We ran HSE06 with spin–orbit coupling on electrons in SrSnSi3O9 (P-6c2) and found that its peak τ-scaled power factor σS²/τ at room temperature is 3.0 ×10¹⁰ W/(m K² s), its peak τ-scaled power factor σS²/τ at 600 K is 7.9 ×10¹⁰ W/(m K² s) and its peak τ-scaled power factor σS²/τ at 900 K is 15 ×10¹⁰ W/(m K² s).
We ran HSE06 on Cs3K2AuAs2 (11-20) (R-3m) (8.9 Å thick film) and found that its calculated Eg is 0.5 eV.
When TaCuGeSi (P4/nmm) (with the lattice vectors of HfCuGeSi) is calculated with PBEsol, the electrical resistivity at 300 K is 55 micro-ohm cm.
When YNi2Ge (P63/mmc) is calculated with PBEsol, the ΔHf is -0.6 eV/atom.
When ThTe3 (Cmcm) is calculated with HSE06, the calculated direct band gap is 1.20 eV, the calculated Eg (with SOC) is 0.70 eV and the calculated Eg^dir (with SOC) is 1.00 eV.
We ran rMS-RPBEl on MoTa4NbC6 (P3m1) and found that its volume per atom is 11 Å³/atom.
We ran r²SCAN on MoSe3 (P6322) (remark: doubtful: the cell's symmetry or starting geometry may have kept it from a lower structure) and found that its density of electronic states g(E) within roughly 0.2 eV on either side of the Fermi level is 0.675 states/eV per atom.
When Pa-3 SrN2O6(111) on R3m Sb2TeSe2(0001) is calculated with r2SCAN+rVV10, the work of separation per unit area is 0.17 J/m² and the shortest interfacial contact distance is 3.27 Å.
When Mn3Al5N8 (P3m1) is calculated with r²SCAN, the max. atomic moment is 3.17 μ_B, the magnetization is 0.00 T, the unsigned degree of spin polarisation at EF is 0.00 % and the energy change from FM to the most stable non-FM ordering is -24 meV per magnetic atom.
We ran HSE06 on La9Sb16Br3 (P63/m) and found that its calculated Eg is 0.4 eV.
We ran r²SCAN on Ag3MnPd3O8 (C2/m) and found that its magnetization M is 0.3 μB per atom.
We ran HSE06 on MnWO3Cl2 (Cmcm) and found that its calculated direct band gap is 3.35 eV and its calculated Eg (with SOC) is 3.33 eV.
When PrGeO (R-3m) is calculated with r²SCAN, the volume per atom is 20 Å³/atom.
We ran HSE06 on ZnMn2CrO6 (P1) and found that its calculated direct band gap is 1.21 eV.
We ran r2SCAN with spin–orbit coupling on electron carriers in ordered CdTe0.5Se0.5 (I-42d) and found that its S at carrier concentration 1e+18 cm⁻³ and T = 900 K is -343 μV K⁻¹ and its S at carrier concentration 1e+19 cm⁻³ and T = 900 K is -166 μV K⁻¹.
When Cu3SeI (P1) is calculated with r2SCAN+rVV10, the energy above the convex hull is 48 meV/atom, the cohesive energy is 3.43 eV/atom, the density is 6.43 g cm⁻³ and the E_form (SOC) is -0.115 eV/atom.
When Cr2GaN (P63/mmc) (j: 0.5, double counting: fixed, bands: r2scan, kelvin: 600) is calculated with r2SCAN+DMFT at 600 K with J = 0.5 eV and a fixed double counting, the magnetic-ion contribution to the states at the poorer edge of the DMFT gap (0 if there is no gap or a wide band sets it) is 0.00 %.
When amorphous (ZrO2)0.89(TiO2)0.11 is calculated with r2SCAN+rVV10 (remark: a learned potential made the glass; this method failed its lab check; its conductivities tend to be low), the 600 K thermal conductivity by the Allen-Feldman (AF) method is 1.25 W m-1 K-1.
We ran phonons alone in r2SCAN, at 300 K on Zr2InN MAX phase and found that its electron mean free path at room temperature is 6.5 nm and its electron-phonon resistivity ρe-ph at room temperature is 30.89 micro-ohm cm.
We ran r2SCAN with HSE06 band edges on an Al-for-Ge substitution in Sr2GeO4 (Fddd) and found that its ZPL position for electron capture by a center of charge 0 is 3.26 eV, its Franck–Condon relaxation energy on electron trapping by the 0 charge state is 1.25 eV, its mean phonon energy ħω for electron capture at q = 0 is 52 meV, its lower bound to the Huang-Rhys S factor for electron capture at a centre in charge state 0 is 23.8, its classical barrier for nonradiative electron capture in the 0 charge state is 0.81 eV and its emission peak energy for radiative electron capture in charge state 0 is 2.01 eV.
We ran r²SCAN on Zr2Ni2Sn (Cmmm) and found that its Fermi-level DOS projected onto Zr 4d orbitals (per eV per Zr atom) is 0.71, its Fermi-level DOS projected onto Ni 3d orbitals (per eV per Ni atom) is 0.33, its Fermi-level DOS projected onto Sn 5s orbitals (per eV per Sn atom) is 0.035 and its Fermi-level DOS projected onto Sn 5p orbitals (per eV per Sn atom) is 0.26.
When a Sc-on-Al antisite defect in ScAl3C3 (P63/mmc) (Wyckoff position 4f (1/3, 2/3, 0.63), most favorable growth conditions for the defect) is calculated with r2SCAN with HSE06 band edges, the formation energy with the Fermi level at midgap is 0.86 eV.
We ran PET-MAD-S 1.6 (machine-learned potential) on NbV4Ge (Cmmm) and found that its bulk modulus B0 is 179 GPa.
We ran r²SCAN on Rb3TlNa2Li2Te4 (Fmm2) and found that its ΔHf is -1.1 eV/atom.